{"formula": "BiMg₂GaO₆", "sg": "R3, No. 146", "case": "electrons", "xc": "r2SCAN + SOC", "absolute Seebeck coefficient S(T = 600 K) at doping level N = 1e+18 cm⁻³ [uV/K]": -461, "absolute Seebeck coefficient S(T = 600 K) at doping level N = 1e+19 cm⁻³ [uV/K]": -267, "absolute Seebeck coefficient S(T = 600 K) at doping level N = 1e+20 cm⁻³ [uV/K]": -105}
{"formula": "Hg₃SiS₂F₆", "sg": "P-3m1, No. 164", "case": "electrons", "xc": "HSE06 + SOC", "absolute Seebeck coefficient S(T = 600 K) at doping level N = 1e+18 cm⁻³ [uV/K]": -537, "absolute Seebeck coefficient S(T = 600 K) at doping level N = 1e+19 cm⁻³ [uV/K]": -340, "absolute Seebeck coefficient S(T = 600 K) at doping level N = 1e+20 cm⁻³ [uV/K]": -156, "absolute Seebeck coefficient S(T = 600 K) at doping level N = 1e+21 cm⁻³ [uV/K]": -40}
{"formula": "HgGeSe", "sg": "C2/m, No. 12", "case": "electrons", "xc": "HSE06 + SOC", "absolute Seebeck coefficient S(T = 600 K) at doping level N = 1e+18 cm⁻³ [uV/K]": -29, "absolute Seebeck coefficient S(T = 600 K) at doping level N = 1e+19 cm⁻³ [uV/K]": -30, "absolute Seebeck coefficient S(T = 600 K) at doping level N = 1e+20 cm⁻³ [uV/K]": -32, "absolute Seebeck coefficient S(T = 600 K) at doping level N = 1e+21 cm⁻³ [uV/K]": -34}
{"formula": "Sb₂S₃", "sg": "P2₁/c, No. 14", "case": "electrons", "xc": "r2SCAN + SOC", "absolute Seebeck coefficient S(T = 600 K) at doping level N = 1e+18 cm⁻³ [uV/K]": -630, "absolute Seebeck coefficient S(T = 600 K) at doping level N = 1e+19 cm⁻³ [uV/K]": -433, "absolute Seebeck coefficient S(T = 600 K) at doping level N = 1e+20 cm⁻³ [uV/K]": -246, "absolute Seebeck coefficient S(T = 600 K) at doping level N = 1e+21 cm⁻³ [uV/K]": -106}
{"formula": "YF₃", "sg": "P-3c1, No. 165", "case": "electrons", "xc": "r2SCAN + SOC", "remark": "The electrons are so heavy that they may hop rather than move in bands, which the calculation assumes", "absolute Seebeck coefficient S(T = 600 K) at doping level N = 1e+18 cm⁻³ [uV/K]": -833, "absolute Seebeck coefficient S(T = 600 K) at doping level N = 1e+19 cm⁻³ [uV/K]": -635, "absolute Seebeck coefficient S(T = 600 K) at doping level N = 1e+20 cm⁻³ [uV/K]": -436, "absolute Seebeck coefficient S(T = 600 K) at doping level N = 1e+21 cm⁻³ [uV/K]": -235}
{"formula": "RbClO₄", "sg": "Pnma, No. 62", "case": "electrons", "xc": "HSE06 + SOC", "absolute Seebeck coefficient S(T = 600 K) at doping level N = 1e+18 cm⁻³ [uV/K]": -504, "absolute Seebeck coefficient S(T = 600 K) at doping level N = 1e+19 cm⁻³ [uV/K]": -308, "absolute Seebeck coefficient S(T = 600 K) at doping level N = 1e+20 cm⁻³ [uV/K]": -130}
{"formula": "Ag₂In₂Te₃S", "sg": "C2, No. 5", "case": "holes", "xc": "r2SCAN + SOC", "remark": "The undoped crystal's own electrons and holes change the coefficient by 10 μV/K or more up to 10¹⁸ per cm³ at 600 K and up to 10¹⁹ at 900 K, and the second set's often at heavier doping and lower temperature too. Those values, of which some even have their sign reversed, hang on the gap, and on giving electrons and holes the same relaxation time. r2SCAN usually makes a gap too narrow. HSE06 gives these bands a gap of 0.94 eV", "absolute Seebeck coefficient S(T = 600 K) at doping level N = 1e+18 cm⁻³ [uV/K]": 536, "absolute Seebeck coefficient S(T = 600 K) at doping level N = 1e+19 cm⁻³ [uV/K]": 372, "absolute Seebeck coefficient S(T = 600 K) at doping level N = 1e+20 cm⁻³ [uV/K]": 200, "absolute Seebeck coefficient S(T = 600 K) at doping level N = 1e+21 cm⁻³ [uV/K]": 81}
{"formula": "PbGe(PO4)2", "sg": "C2/c", "case": "electrons", "xc": "r2SCAN + SOC", "absolute Seebeck coefficient S(T = 600 K) at doping level N = 1e+18 cm⁻³ [uV/K]": -583, "absolute Seebeck coefficient S(T = 600 K) at doping level N = 1e+19 cm⁻³ [uV/K]": -386, "absolute Seebeck coefficient S(T = 600 K) at doping level N = 1e+20 cm⁻³ [uV/K]": -200, "absolute Seebeck coefficient S(T = 600 K) at doping level N = 1e+21 cm⁻³ [uV/K]": -65}
{"formula": "Tl₂CdSnTe₄", "sg": "I-42m, No. 121", "case": "electrons", "xc": "HSE06 + SOC", "absolute Seebeck coefficient S(T = 600 K) at doping level N = 1e+18 cm⁻³ [uV/K]": -565, "absolute Seebeck coefficient S(T = 600 K) at doping level N = 1e+19 cm⁻³ [uV/K]": -372, "absolute Seebeck coefficient S(T = 600 K) at doping level N = 1e+20 cm⁻³ [uV/K]": -191, "absolute Seebeck coefficient S(T = 600 K) at doping level N = 1e+21 cm⁻³ [uV/K]": -60}
{"formula": "Mg₂HfZrN₄", "sg": "P2/m, No. 10", "case": "holes", "xc": "HSE06 + SOC", "absolute Seebeck coefficient S(T = 600 K) at doping level N = 1e+18 cm⁻³ [uV/K]": 697, "absolute Seebeck coefficient S(T = 600 K) at doping level N = 1e+19 cm⁻³ [uV/K]": 499, "absolute Seebeck coefficient S(T = 600 K) at doping level N = 1e+20 cm⁻³ [uV/K]": 306, "absolute Seebeck coefficient S(T = 600 K) at doping level N = 1e+21 cm⁻³ [uV/K]": 133}
{"formula": "tugtupite (Na₄BeAlSi₄O₁₂Cl)", "case": "electrons", "xc": "r2SCAN + SOC", "absolute Seebeck coefficient S(T = 600 K) at doping level N = 1e+18 cm⁻³ [uV/K]": -497, "absolute Seebeck coefficient S(T = 600 K) at doping level N = 1e+19 cm⁻³ [uV/K]": -301, "absolute Seebeck coefficient S(T = 600 K) at doping level N = 1e+20 cm⁻³ [uV/K]": -126}
{"formula": "InGeO3", "sg": "C2/c", "case": "holes", "xc": "r2SCAN + SOC", "absolute Seebeck coefficient S(T = 600 K) at doping level N = 1e+18 cm⁻³ [uV/K]": 741, "absolute Seebeck coefficient S(T = 600 K) at doping level N = 1e+19 cm⁻³ [uV/K]": 542, "absolute Seebeck coefficient S(T = 600 K) at doping level N = 1e+20 cm⁻³ [uV/K]": 346, "absolute Seebeck coefficient S(T = 600 K) at doping level N = 1e+21 cm⁻³ [uV/K]": 159}
{"formula": "KNaTe", "sg": "Pnma, No. 62", "case": "electrons", "xc": "HSE06 + SOC", "absolute Seebeck coefficient S(T = 600 K) at doping level N = 1e+18 cm⁻³ [uV/K]": -395, "absolute Seebeck coefficient S(T = 600 K) at doping level N = 1e+19 cm⁻³ [uV/K]": -205, "absolute Seebeck coefficient S(T = 600 K) at doping level N = 1e+20 cm⁻³ [uV/K]": -67}
{"formula": "SmCuSn", "sg": "P6₃mc, No. 186", "case": "electrons", "xc": "r2SCAN + SOC", "remark": "The undoped crystal's own electrons and holes change the coefficient by 10 μV/K or more up to 10²¹ per cm³ at 300 K, up to 10²¹ at 600 K and up to 10²¹ at 900 K, and the second set's often at heavier doping and lower temperature too. Those values hang on the overlap, and on giving electrons and holes the same relaxation time. r2SCAN can close a real gap. In the DFT code and without spin-orbit coupling, HSE06 gives these bands no gap", "absolute Seebeck coefficient S(T = 600 K) at doping level N = 1e+18 cm⁻³ [uV/K]": -28, "absolute Seebeck coefficient S(T = 600 K) at doping level N = 1e+19 cm⁻³ [uV/K]": -29, "absolute Seebeck coefficient S(T = 600 K) at doping level N = 1e+20 cm⁻³ [uV/K]": -31, "absolute Seebeck coefficient S(T = 600 K) at doping level N = 1e+21 cm⁻³ [uV/K]": -35}
{"formula": "orthorhombic Sr2Ge", "sg": "Pnma", "case": "holes", "xc": "r2SCAN + SOC", "remark": "The undoped crystal's own electrons and holes change the coefficient by 10 μV/K or more up to 10¹⁸ per cm³ at 600 K and up to 10¹⁹ at 900 K, and the second set's often at heavier doping and lower temperature too. Those values, of which some even have their sign reversed, hang on the gap, and on giving electrons and holes the same relaxation time. r2SCAN usually makes a gap too narrow", "absolute Seebeck coefficient S(T = 600 K) at doping level N = 1e+18 cm⁻³ [uV/K]": 612, "absolute Seebeck coefficient S(T = 600 K) at doping level N = 1e+19 cm⁻³ [uV/K]": 450, "absolute Seebeck coefficient S(T = 600 K) at doping level N = 1e+20 cm⁻³ [uV/K]": 256, "absolute Seebeck coefficient S(T = 600 K) at doping level N = 1e+21 cm⁻³ [uV/K]": 95}
{"formula": "Li₂CaSiO₄", "sg": "I-42m, No. 121", "case": "electrons", "xc": "r2SCAN + SOC", "absolute Seebeck coefficient S(T = 600 K) at doping level N = 1e+18 cm⁻³ [uV/K]": -497, "absolute Seebeck coefficient S(T = 600 K) at doping level N = 1e+19 cm⁻³ [uV/K]": -302, "absolute Seebeck coefficient S(T = 600 K) at doping level N = 1e+20 cm⁻³ [uV/K]": -127}
{"formula": "BiP₃O₉", "sg": "C222₁, No. 20", "case": "electrons", "xc": "r2SCAN + SOC", "absolute Seebeck coefficient S(T = 600 K) at doping level N = 1e+18 cm⁻³ [uV/K]": -749, "absolute Seebeck coefficient S(T = 600 K) at doping level N = 1e+19 cm⁻³ [uV/K]": -550, "absolute Seebeck coefficient S(T = 600 K) at doping level N = 1e+20 cm⁻³ [uV/K]": -352, "absolute Seebeck coefficient S(T = 600 K) at doping level N = 1e+21 cm⁻³ [uV/K]": -160}
{"formula": "alpha-RuP₄", "sg": "P2₁/c, No. 14", "case": "holes", "xc": "HSE06 + SOC", "absolute Seebeck coefficient S(T = 600 K) at doping level N = 1e+18 cm⁻³ [uV/K]": 680, "absolute Seebeck coefficient S(T = 600 K) at doping level N = 1e+19 cm⁻³ [uV/K]": 482, "absolute Seebeck coefficient S(T = 600 K) at doping level N = 1e+20 cm⁻³ [uV/K]": 288, "absolute Seebeck coefficient S(T = 600 K) at doping level N = 1e+21 cm⁻³ [uV/K]": 118}
{"formula": "TmAgSn", "sg": "P63mc", "case": "holes", "xc": "r2SCAN + SOC", "remark": "The undoped crystal's own electrons and holes change the coefficient by 10 μV/K or more up to 10²⁰ per cm³ at 300 K, up to 10²¹ at 600 K and up to 10²¹ at 900 K, and the second set's often at heavier doping and lower temperature too. Those values, of which some even have their sign reversed, hang on the overlap, and on giving electrons and holes the same relaxation time. r2SCAN can close a real gap. In the DFT code and without spin-orbit coupling, HSE06 gives these bands no gap", "absolute Seebeck coefficient S(T = 600 K) at doping level N = 1e+18 cm⁻³ [uV/K]": -25, "absolute Seebeck coefficient S(T = 600 K) at doping level N = 1e+19 cm⁻³ [uV/K]": -25, "absolute Seebeck coefficient S(T = 600 K) at doping level N = 1e+20 cm⁻³ [uV/K]": -25, "absolute Seebeck coefficient S(T = 600 K) at doping level N = 1e+21 cm⁻³ [uV/K]": 8}
{"formula": "matlockite-type SrBrF", "case": "electrons", "xc": "r2SCAN + SOC", "absolute Seebeck coefficient S(T = 600 K) at doping level N = 1e+18 cm⁻³ [uV/K]": -517, "absolute Seebeck coefficient S(T = 600 K) at doping level N = 1e+19 cm⁻³ [uV/K]": -321, "absolute Seebeck coefficient S(T = 600 K) at doping level N = 1e+20 cm⁻³ [uV/K]": -150}
{"formula": "Sr2(SeO4)F2", "sg": "C2/c", "case": "electrons", "xc": "r2SCAN + SOC", "absolute Seebeck coefficient S(T = 600 K) at doping level N = 1e+18 cm⁻³ [uV/K]": -529, "absolute Seebeck coefficient S(T = 600 K) at doping level N = 1e+19 cm⁻³ [uV/K]": -332, "absolute Seebeck coefficient S(T = 600 K) at doping level N = 1e+20 cm⁻³ [uV/K]": -152, "absolute Seebeck coefficient S(T = 600 K) at doping level N = 1e+21 cm⁻³ [uV/K]": -40}
{"formula": "C14H12CdN8S2", "sg": "P-1", "case": "electrons", "xc": "r2SCAN + SOC", "remark": "The electrons are so heavy that they may hop rather than move in bands, which the calculation assumes", "absolute Seebeck coefficient S(T = 600 K) at doping level N = 1e+18 cm⁻³ [uV/K]": -741, "absolute Seebeck coefficient S(T = 600 K) at doping level N = 1e+19 cm⁻³ [uV/K]": -542, "absolute Seebeck coefficient S(T = 600 K) at doping level N = 1e+20 cm⁻³ [uV/K]": -343, "absolute Seebeck coefficient S(T = 600 K) at doping level N = 1e+21 cm⁻³ [uV/K]": -135}
{"formula": "ZnBeS2", "sg": "Pmc21", "case": "electrons", "xc": "HSE06 + SOC", "absolute Seebeck coefficient S(T = 600 K) at doping level N = 1e+18 cm⁻³ [uV/K]": -614, "absolute Seebeck coefficient S(T = 600 K) at doping level N = 1e+19 cm⁻³ [uV/K]": -417, "absolute Seebeck coefficient S(T = 600 K) at doping level N = 1e+20 cm⁻³ [uV/K]": -232, "absolute Seebeck coefficient S(T = 600 K) at doping level N = 1e+21 cm⁻³ [uV/K]": -99}
{"formula": "InAl2N3", "sg": "Cc", "case": "electrons", "xc": "HSE06 + SOC", "absolute Seebeck coefficient S(T = 600 K) at doping level N = 1e+18 cm⁻³ [uV/K]": -411, "absolute Seebeck coefficient S(T = 600 K) at doping level N = 1e+19 cm⁻³ [uV/K]": -220, "absolute Seebeck coefficient S(T = 600 K) at doping level N = 1e+20 cm⁻³ [uV/K]": -74}
{"formula": "Ge₂S₃", "sg": "Pnma, No. 62", "case": "holes", "xc": "HSE06 + SOC", "absolute Seebeck coefficient S(T = 600 K) at doping level N = 1e+18 cm⁻³ [uV/K]": 602, "absolute Seebeck coefficient S(T = 600 K) at doping level N = 1e+19 cm⁻³ [uV/K]": 404, "absolute Seebeck coefficient S(T = 600 K) at doping level N = 1e+20 cm⁻³ [uV/K]": 215, "absolute Seebeck coefficient S(T = 600 K) at doping level N = 1e+21 cm⁻³ [uV/K]": 63}
{"formula": "cubic perovskite LaGaO₃", "case": "electrons", "xc": "HSE06 + SOC", "absolute Seebeck coefficient S(T = 600 K) at doping level N = 1e+18 cm⁻³ [uV/K]": -550, "absolute Seebeck coefficient S(T = 600 K) at doping level N = 1e+19 cm⁻³ [uV/K]": -354, "absolute Seebeck coefficient S(T = 600 K) at doping level N = 1e+20 cm⁻³ [uV/K]": -169, "absolute Seebeck coefficient S(T = 600 K) at doping level N = 1e+21 cm⁻³ [uV/K]": -40}
{"formula": "BaCa₂In₆O₁₂", "sg": "P-6, No. 174", "case": "electrons", "xc": "HSE06 + SOC", "absolute Seebeck coefficient S(T = 600 K) at doping level N = 1e+18 cm⁻³ [uV/K]": -418, "absolute Seebeck coefficient S(T = 600 K) at doping level N = 1e+19 cm⁻³ [uV/K]": -227, "absolute Seebeck coefficient S(T = 600 K) at doping level N = 1e+20 cm⁻³ [uV/K]": -77}
{"formula": "In2AsP", "sg": "I-42d", "case": "electrons", "xc": "r2SCAN + SOC", "remark": "The undoped crystal's own electrons and holes change the coefficient by 10 μV/K or more up to 10¹⁸ per cm³ at 900 K, and the second set's often at heavier doping and lower temperature too. Those values hang on the gap, and on giving electrons and holes the same relaxation time. r2SCAN usually makes a gap too narrow. HSE06 gives these bands a gap of 0.88 eV", "absolute Seebeck coefficient S(T = 600 K) at doping level N = 1e+18 cm⁻³ [uV/K]": -211, "absolute Seebeck coefficient S(T = 600 K) at doping level N = 1e+19 cm⁻³ [uV/K]": -81}
{"formula": "HfTiO₄", "sg": "I4₁/a, No. 88", "case": "holes", "xc": "HSE06 + SOC", "absolute Seebeck coefficient S(T = 600 K) at doping level N = 1e+18 cm⁻³ [uV/K]": 776, "absolute Seebeck coefficient S(T = 600 K) at doping level N = 1e+19 cm⁻³ [uV/K]": 578, "absolute Seebeck coefficient S(T = 600 K) at doping level N = 1e+20 cm⁻³ [uV/K]": 382, "absolute Seebeck coefficient S(T = 600 K) at doping level N = 1e+21 cm⁻³ [uV/K]": 204}
{"formula": "Ba₃Ga₂Ge₄O₁₄", "sg": "P321, No. 150", "case": "holes", "xc": "HSE06 + SOC", "remark": "The holes are so heavy that they may hop rather than move in bands, which the calculation assumes", "absolute Seebeck coefficient S(T = 600 K) at doping level N = 1e+18 cm⁻³ [uV/K]": 807, "absolute Seebeck coefficient S(T = 600 K) at doping level N = 1e+19 cm⁻³ [uV/K]": 608, "absolute Seebeck coefficient S(T = 600 K) at doping level N = 1e+20 cm⁻³ [uV/K]": 410, "absolute Seebeck coefficient S(T = 600 K) at doping level N = 1e+21 cm⁻³ [uV/K]": 214}
{"formula": "NaHoS₂", "sg": "R-3m, No. 166", "case": "holes", "xc": "r2SCAN + SOC", "absolute Seebeck coefficient S(T = 600 K) at doping level N = 1e+18 cm⁻³ [uV/K]": 683, "absolute Seebeck coefficient S(T = 600 K) at doping level N = 1e+19 cm⁻³ [uV/K]": 486, "absolute Seebeck coefficient S(T = 600 K) at doping level N = 1e+20 cm⁻³ [uV/K]": 299, "absolute Seebeck coefficient S(T = 600 K) at doping level N = 1e+21 cm⁻³ [uV/K]": 146}
{"formula": "Cs₃HSe₂O₈", "sg": "C2/m, No. 12", "case": "holes", "xc": "HSE06 + SOC", "remark": "The holes are so heavy that they may hop rather than move in bands, which the calculation assumes", "absolute Seebeck coefficient S(T = 600 K) at doping level N = 1e+18 cm⁻³ [uV/K]": 847, "absolute Seebeck coefficient S(T = 600 K) at doping level N = 1e+19 cm⁻³ [uV/K]": 649, "absolute Seebeck coefficient S(T = 600 K) at doping level N = 1e+20 cm⁻³ [uV/K]": 451, "absolute Seebeck coefficient S(T = 600 K) at doping level N = 1e+21 cm⁻³ [uV/K]": 253}